DFT results

We ran r²SCAN+U+rVV10 on CsScVI6 [P312] and found that its n(Cs 5p) per atom summed over filled states is 6.0, its mean energy of the filled cesium 5p states measured from the valence band edge is -8.21 eV, its n(Sc 3d) per atom summed over filled states is 1.6, its n(V 3d) per atom summed over filled states is 3.7, its mean energy of the filled vanadium 3d states measured from the valence band edge is -0.71 eV and its n(I 5p) per atom summed over filled states is 5.4. We ran r²SCAN on orthorhombic ZnEu2BaO5 [No. 62] and found that its band gap pressure coefficient is -1.7 meV/GPa, its calculated volume deformation potential of the band gap aV is 0.21 eV, its calculated slope of the minimum direct gap vs. ln(V/V0) is 0.11 eV, its relative change in magnetic moment per unit volumetric strain, (dM/M)/(dV/V) is 0.14 and its K is 125 GPa. When L21 GaMnCo2 (+4.5% uniaxial strain along [111], other dimensions held) is calculated with WC, the density of states N(E) averaged over approximately EF ± 0.2 eV is 0.644 states/eV per atom, the Fermi-surface average of vF is 1.869 10⁵ m/s, the spin polarization around the Fermi energy is 64.47 % and the max. atomic spin moment ms is 2.715 μ_B. As measured, unstrained GaMnCo2 (L21, Fm-3m) has an ordered moment of 3 μB (for Mn). When monoclinic Nb2CrO6 [No. 15] (at 600 K) is calculated with r²SCAN+U, the a-axis lattice thermal conductivity of a single 100 nm grain is 1.9 W m⁻¹ K⁻¹, the lattice thermal conductivity along the b axis within a single 100 nm grain is 2.2 W m⁻¹ K⁻¹ and the lattice thermal conductivity κL of an individual 100 nm crystallite along the c axis is 3.7 W m⁻¹ K⁻¹.